Computed values

We ran r2SCAN+SOC on holes in Ba6Te5Se in C2/m and found that its thermoelectric power at 600 K and a carrier density of 1e+18 cm⁻³ is 595 uV/K, its thermoelectric power at 600 K and a carrier density of 1e+19 cm⁻³ is 398 uV/K, its thermoelectric power at 600 K and a carrier density of 1e+20 cm⁻³ is 211 uV/K and its thermoelectric power at 600 K and a carrier density of 1e+21 cm⁻³ is 80 uV/K.
When holes in RhBO3 in R-3c is calculated with HSE06+SOC, the thermoelectric power at 600 K and a carrier density of 1e+18 cm⁻³ is 856 uV/K, the thermoelectric power at 600 K and a carrier density of 1e+19 cm⁻³ is 658 uV/K, the thermoelectric power at 600 K and a carrier density of 1e+20 cm⁻³ is 460 uV/K and the thermoelectric power at 600 K and a carrier density of 1e+21 cm⁻³ is 262 uV/K.
When conduction electrons in Bi2 Ge3 Te6 in R-3m, rhombohedral is calculated with r2SCAN+SOC (remark: The undoped crystal's own electrons and holes change the coefficient by 10 μV/K or more up to 10¹⁹ per cm³ at 300 K, up to 10¹⁹ at 600 K and up to 10²⁰ at 900 K, and the second set's often at heavier doping and lower temperature too. Those values, of which some even have their sign reversed, hang on the gap, and on giving electrons and holes the same relaxation time. r2SCAN usually makes a gap too narrow. HSE06 gives these bands a gap of 0.19 eV), the thermoelectric power at 600 K and a carrier density of 1e+18 cm⁻³ is 124 uV/K, the thermoelectric power at 600 K and a carrier density of 1e+20 cm⁻³ is -90 uV/K and the thermoelectric power at 600 K and a carrier density of 1e+21 cm⁻³ is -107 uV/K.
We ran HSE06+SOC on hole carriers in CdCON2H4Cl2 in P-1, triclinic (remark: The holes are so heavy that they may hop rather than move in bands, which the calculation assumes) and found that its thermoelectric power at 600 K and a carrier density of 1e+18 cm⁻³ is 815 uV/K, its thermoelectric power at 600 K and a carrier density of 1e+19 cm⁻³ is 616 uV/K, its thermoelectric power at 600 K and a carrier density of 1e+20 cm⁻³ is 418 uV/K and its thermoelectric power at 600 K and a carrier density of 1e+21 cm⁻³ is 218 uV/K.
We ran r2SCAN+SOC on electrons in Ag3Sc3TiS8 in R-3m (remark: The undoped crystal's own electrons and holes change the coefficient by 10 μV/K or more up to 10¹⁸ per cm³ at 600 K and up to 10¹⁹ at 900 K, and the second set's often at heavier doping and lower temperature too. Those values, of which some even have their sign reversed, hang on the gap, and on giving electrons and holes the same relaxation time. r2SCAN usually makes a gap too narrow. HSE06 gives these bands a gap of 1.61 eV) and found that its thermoelectric power at 600 K and a carrier density of 1e+18 cm⁻³ is -749 uV/K, its thermoelectric power at 600 K and a carrier density of 1e+19 cm⁻³ is -584 uV/K, its thermoelectric power at 600 K and a carrier density of 1e+20 cm⁻³ is -386 uV/K and its thermoelectric power at 600 K and a carrier density of 1e+21 cm⁻³ is -189 uV/K.
When conduction electrons in As1 Ca1 O3 in P-1, triclinic is calculated with r2SCAN+SOC, the thermoelectric power at 600 K and a carrier density of 1e+18 cm⁻³ is -734 uV/K, the thermoelectric power at 600 K and a carrier density of 1e+19 cm⁻³ is -536 uV/K, the thermoelectric power at 600 K and a carrier density of 1e+20 cm⁻³ is -339 uV/K and the thermoelectric power at 600 K and a carrier density of 1e+21 cm⁻³ is -155 uV/K.
We ran HSE06+SOC on conduction electrons in Cu1 S2 Sr1 Te1 Y1 in Cmcm, orthorhombic and found that its thermoelectric power at 600 K and a carrier density of 1e+18 cm⁻³ is -553 uV/K, its thermoelectric power at 600 K and a carrier density of 1e+19 cm⁻³ is -356 uV/K, its thermoelectric power at 600 K and a carrier density of 1e+20 cm⁻³ is -170 uV/K and its thermoelectric power at 600 K and a carrier density of 1e+21 cm⁻³ is -47 uV/K.
When holes in Sr2GeF8 in C2/m is calculated with HSE06+SOC, the thermoelectric power at 600 K and a carrier density of 1e+18 cm⁻³ is 766 uV/K, the thermoelectric power at 600 K and a carrier density of 1e+19 cm⁻³ is 568 uV/K, the thermoelectric power at 600 K and a carrier density of 1e+20 cm⁻³ is 369 uV/K and the thermoelectric power at 600 K and a carrier density of 1e+21 cm⁻³ is 166 uV/K.
We ran r2SCAN+SOC on conduction electrons in cubic inverse perovskite Ca3GeO (remark: The undoped crystal's own electrons and holes change the coefficient by 10 μV/K or more up to 10¹⁹ per cm³ at 600 K and up to 10¹⁹ at 900 K, and the second set's often at heavier doping and lower temperature too. Those values, of which some even have their sign reversed, hang on the gap, and on giving electrons and holes the same relaxation time. r2SCAN usually makes a gap too narrow. HSE06 gives these bands a gap of 0.44 eV) and found that its thermoelectric power at 600 K and a carrier density of 1e+18 cm⁻³ is -68 uV/K, its thermoelectric power at 600 K and a carrier density of 1e+19 cm⁻³ is -223 uV/K and its thermoelectric power at 600 K and a carrier density of 1e+20 cm⁻³ is -106 uV/K.
When hole carriers in lanthanum copper selenide LaCuSe2 in P2_1/c, monoclinic is calculated with r2SCAN+SOC, the thermoelectric power at 600 K and a carrier density of 1e+18 cm⁻³ is 532 uV/K, the thermoelectric power at 600 K and a carrier density of 1e+19 cm⁻³ is 337 uV/K, the thermoelectric power at 600 K and a carrier density of 1e+20 cm⁻³ is 168 uV/K and the thermoelectric power at 600 K and a carrier density of 1e+21 cm⁻³ is 81 uV/K.
We ran HSE06+SOC on conduction electrons in lead sulfide PbS in Pm-3m, cubic and found that its thermoelectric power at 600 K and a carrier density of 1e+18 cm⁻³ is 71 uV/K, its thermoelectric power at 600 K and a carrier density of 1e+19 cm⁻³ is 71 uV/K, its thermoelectric power at 600 K and a carrier density of 1e+20 cm⁻³ is 69 uV/K and its thermoelectric power at 600 K and a carrier density of 1e+21 cm⁻³ is 1 uV/K.
We ran HSE06+SOC on conduction electrons in barium yttrium magnesium oxide BaY2MgO5 in Immm, orthorhombic and found that its thermoelectric power at 600 K and a carrier density of 1e+18 cm⁻³ is -548 uV/K, its thermoelectric power at 600 K and a carrier density of 1e+19 cm⁻³ is -352 uV/K, its thermoelectric power at 600 K and a carrier density of 1e+20 cm⁻³ is -168 uV/K and its thermoelectric power at 600 K and a carrier density of 1e+21 cm⁻³ is -56 uV/K.
We ran r2SCAN+SOC on holes in RbBe2(BO3)F2 in R-3c and found that its thermoelectric power at 600 K and a carrier density of 1e+18 cm⁻³ is 787 uV/K, its thermoelectric power at 600 K and a carrier density of 1e+19 cm⁻³ is 588 uV/K, its thermoelectric power at 600 K and a carrier density of 1e+20 cm⁻³ is 390 uV/K and its thermoelectric power at 600 K and a carrier density of 1e+21 cm⁻³ is 196 uV/K.
When hole carriers in Cs1 Ga1 H1 O10 P3 in C2, monoclinic is calculated with r2SCAN+SOC (remark: The holes are so heavy that they may hop rather than move in bands, which the calculation assumes), the thermoelectric power at 600 K and a carrier density of 1e+18 cm⁻³ is 813 uV/K, the thermoelectric power at 600 K and a carrier density of 1e+19 cm⁻³ is 614 uV/K, the thermoelectric power at 600 K and a carrier density of 1e+20 cm⁻³ is 416 uV/K and the thermoelectric power at 600 K and a carrier density of 1e+21 cm⁻³ is 214 uV/K.
When conduction electrons in monoclinic NiP2 is calculated with r2SCAN+SOC (remark: The undoped crystal's own electrons and holes change the coefficient by 10 μV/K or more up to 10¹⁸ per cm³ at 600 K and up to 10¹⁹ at 900 K, and the second set's often at heavier doping and lower temperature too. Those values hang on the gap, and on giving electrons and holes the same relaxation time. r2SCAN usually makes a gap too narrow), the thermoelectric power at 600 K and a carrier density of 1e+18 cm⁻³ is -314 uV/K, the thermoelectric power at 600 K and a carrier density of 1e+19 cm⁻³ is -321 uV/K, the thermoelectric power at 600 K and a carrier density of 1e+20 cm⁻³ is -161 uV/K and the thermoelectric power at 600 K and a carrier density of 1e+21 cm⁻³ is -87 uV/K.
When electrons in KNbF6 in P42/mcm is calculated with r2SCAN+SOC (remark: The electrons are so heavy that they may hop rather than move in bands, which the calculation assumes), the thermoelectric power at 600 K and a carrier density of 1e+18 cm⁻³ is -875 uV/K, the thermoelectric power at 600 K and a carrier density of 1e+19 cm⁻³ is -677 uV/K, the thermoelectric power at 600 K and a carrier density of 1e+20 cm⁻³ is -478 uV/K and the thermoelectric power at 600 K and a carrier density of 1e+21 cm⁻³ is -277 uV/K.
We ran r2SCAN+SOC on hole carriers in As1 In2 P1 in I-42d, tetragonal (remark: The undoped crystal's own electrons and holes change the coefficient by 10 μV/K or more up to 10¹⁸ per cm³ at 600 K and up to 10¹⁹ at 900 K, and the second set's often at heavier doping and lower temperature too. Those values hang on the gap, and on giving electrons and holes the same relaxation time. r2SCAN usually makes a gap too narrow. HSE06 gives these bands a gap of 0.88 eV) and found that its thermoelectric power at 600 K and a carrier density of 1e+18 cm⁻³ is 574 uV/K, its thermoelectric power at 600 K and a carrier density of 1e+19 cm⁻³ is 391 uV/K, its thermoelectric power at 600 K and a carrier density of 1e+20 cm⁻³ is 212 uV/K and its thermoelectric power at 600 K and a carrier density of 1e+21 cm⁻³ is 85 uV/K.
We ran HSE06+SOC on hole carriers in F7 Pb1 Sb1 in P-1, triclinic and found that its thermoelectric power at 600 K and a carrier density of 1e+18 cm⁻³ is 765 uV/K, its thermoelectric power at 600 K and a carrier density of 1e+19 cm⁻³ is 567 uV/K, its thermoelectric power at 600 K and a carrier density of 1e+20 cm⁻³ is 370 uV/K and its thermoelectric power at 600 K and a carrier density of 1e+21 cm⁻³ is 182 uV/K.
We ran HSE06+SOC on holes in MgZn2S3 in Cmc21 and found that its thermoelectric power at 600 K and a carrier density of 1e+18 cm⁻³ is 696 uV/K, its thermoelectric power at 600 K and a carrier density of 1e+19 cm⁻³ is 498 uV/K, its thermoelectric power at 600 K and a carrier density of 1e+20 cm⁻³ is 304 uV/K and its thermoelectric power at 600 K and a carrier density of 1e+21 cm⁻³ is 134 uV/K.
We ran HSE06+SOC on conduction electrons in pyrite-type OsS2 in Pa-3, cubic and found that its thermoelectric power at 600 K and a carrier density of 1e+18 cm⁻³ is -407 uV/K, its thermoelectric power at 600 K and a carrier density of 1e+19 cm⁻³ is -222 uV/K and its thermoelectric power at 600 K and a carrier density of 1e+20 cm⁻³ is -76 uV/K.
When conduction electrons in titanium tin oxide TiSn9O20 in C2/m, monoclinic is calculated with HSE06+SOC, the thermoelectric power at 600 K and a carrier density of 1e+18 cm⁻³ is -416 uV/K, the thermoelectric power at 600 K and a carrier density of 1e+19 cm⁻³ is -224 uV/K and the thermoelectric power at 600 K and a carrier density of 1e+20 cm⁻³ is -83 uV/K.
We ran r2SCAN+SOC on hole carriers in silver copper indium selenide AgCuIn2Se4 in I-42m, tetragonal (remark: The undoped crystal's own electrons and holes change the coefficient by 10 μV/K or more up to 10¹⁹ per cm³ at 300 K, up to 10²⁰ at 600 K and up to 10²⁰ at 900 K, and the second set's often at heavier doping and lower temperature too. Those values, of which some even have their sign reversed, hang on the gap, and on giving electrons and holes the same relaxation time. r2SCAN usually makes a gap too narrow. HSE06 gives these bands a gap of 0.59 eV) and found that its thermoelectric power at 600 K and a carrier density of 1e+18 cm⁻³ is -54 uV/K, its thermoelectric power at 600 K and a carrier density of 1e+19 cm⁻³ is 38 uV/K, its thermoelectric power at 600 K and a carrier density of 1e+20 cm⁻³ is 235 uV/K and its thermoelectric power at 600 K and a carrier density of 1e+21 cm⁻³ is 115 uV/K.
When conduction electrons in cadmium beryllium selenide Cd3BeSe4 in P-43m, cubic is calculated with HSE06+SOC, the thermoelectric power at 600 K and a carrier density of 1e+18 cm⁻³ is -340 uV/K, the thermoelectric power at 600 K and a carrier density of 1e+19 cm⁻³ is -159 uV/K and the thermoelectric power at 600 K and a carrier density of 1e+20 cm⁻³ is -48 uV/K.
When electrons in Ag2SnSe2S in Cmc21 is calculated with r2SCAN+SOC (remark: The undoped crystal's own electrons and holes change the coefficient by 10 μV/K or more up to 10¹⁸ per cm³ at 600 K and up to 10¹⁹ at 900 K, and the second set's often at heavier doping and lower temperature too. Those values hang on the gap, and on giving electrons and holes the same relaxation time. r2SCAN usually makes a gap too narrow. HSE06 gives these bands a gap of 0.80 eV), the thermoelectric power at 600 K and a carrier density of 1e+18 cm⁻³ is -183 uV/K, the thermoelectric power at 600 K and a carrier density of 1e+19 cm⁻³ is -119 uV/K and the thermoelectric power at 600 K and a carrier density of 1e+20 cm⁻³ is -45 uV/K.